GeSi$_{2}$ [I$\bar{4}$m2] by DFT (LDA) => conventional cell volume 248.0 Å³, number of atoms in the cell 12
Cd2Ge [Fm-3m] by PET-MAD-S 1.6 (machine-learned potential) => conventional cell volume 276.8 Å³, number of atoms in the cell 12
Ga2AlB2P5 [Cm] by DFT (LDA) => conventional cell volume 320.9 Å³, number of atoms in the cell 20
SrPd$_{2}$AuAl$_{2}$ [Cmmm] by DFT-r2SCAN => conventional cell volume 229.9 Å³, number of atoms in the cell 12
NaInSe$_{2}$ [P6$_{3}$/mmc] by DFT-r2SCAN => conventional cell volume (8 atoms) 196.0 Å³
Ba4As2HBr [R-3m] by DFT-HSE06 => conventional cell volume (hexagonal axes, 24 atoms) 860.7 Å³
scandium disilicide [Fm$\bar{3}$m] by DFT (LDA) => conventional cell volume 226.6 Å³, number of atoms in the cell 12
CoCu3 [P4/mmm] by PET-OMat-S (machine-learned potential) => conventional cell volume (4 atoms) 46.34 Å³